DFT results

We ran DFT-PBE on monoclinic Ba2UO10P2 (C2/m) and found that its cell volume V is 489.6 Å³, its number of atoms in the cell is 30 and its volume per atom is 16.32 Å³. We ran DFT-PBEsol on cubic Ru7Ti (Fm-3m) and found that its conventional cell volume is 433.6 Å³ and its number of atoms in the cell is 32. We ran r2SCAN+U on monoclinic Co2Na3SbO6 (C2/m) and found that its unit cell volume is 265.9 Å³, its number of atoms in the cell is 24 and its volume per atom is 11.08 Å³. We ran CHGNet 0.3.0 (machine-learned potential) on Y3NiLiCuAl3 (P-62c) and found that its unit cell volume (18 atoms) is 352.9 Å³. We ran PET-OMat-S (machine-learned potential) on orthorhombic CdCu2SiS4 (Aem2) and found that its unit-cell volume (Z = 4) is 640.5 Å³ and its volume per atom is 20.01 Å³. We ran DFT-r2SCAN on orthorhombic AlGaV4 (Cmmm) and found that its unit cell volume (12 atoms) is 168.4 Å³. We ran DFT-r2SCAN on NaCu7Ti2Se8 (P-4m2) and found that its conventional cell volume is 376.6 Å³ and its number of formula units Z is 1. We ran r2SCAN+D3(BJ) on Lu2In2GaN5 (R-3m) and found that its unit cell volume (hexagonal axes, Z = 3) is 364.1 Å³. When rhombohedral Al2FeLaO6 (R32) is calculated with MACE-MPA-0 (machine-learned potential) (remark: not the ground state), the unit cell volume (hexagonal axes) is 315.0 Å³ and the number of atoms in the cell is 30. When B2 AlY is calculated with DFT (LDA), the unit cell volume is 44.05 Å³ and the number of formula units Z is 1. When Mg2GeO4 (Fd-3m) is calculated with DFT-HSE06, the cell volume (Z = 8) is 559.9 Å³. When In3As2Sb (P3m1) is calculated with PET-OMat-S (machine-learned potential), the cell volume V is 191.6 Å³ and the number of atoms in the cell is 6. When cubic MgBa2TeO6 (Fm-3m) is calculated with OFR2, the unit cell volume (Z = 4) is 531.4 Å³. When cubic Ba4As2S (Fd-3m) is calculated with PET-OMAD-S (machine-learned potential), the volume of the unit cell is 2390 Å³ and the number of formula units Z is 8. When PbB2Te4 (I422) is calculated with MACE-MPA-0 (machine-learned potential), the unit-cell volume (Z = 2) is 402.5 Å³. When orthorhombic Al2PtSc (Cmcm) is calculated with DFT-r2SCAN, the cell volume is 276.6 Å³, the number of formula units Z is 4 and the volume per atom is 17.29 Å³.